Q: What does PBEsol give for tetragonal K₃OsS₄ in I4/mmm?
A: The volume of the unit cell (Z = 2) is 406.5 Å³.

Task: estimate the r²SCAN+rVV10 result for orthorhombic EuBr₂ in Pnma.
Answer: unit cell volume 348.0 Å³ and number of atoms in the cell 12

Q: What does r2SCAN give for trigonal InGa₅N₄ in P3m1?
A: The unit cell volume is 1081 Å³ and the number of atoms in the cell is 80.

Task: estimate the r²SCAN+rVV10 result for tetragonal Ac₃AgS₂ in P4/nmm.
Answer: unit cell volume (Z = 2) 366.0 Å³ and volume per atom 30.50 Å³